DFT results

formula, symmetry, theory, net magnetic moment [μB per formula unit]
LaAgC₂O₆, "Pmc2₁, #26", r2SCAN+rVV10, 0.00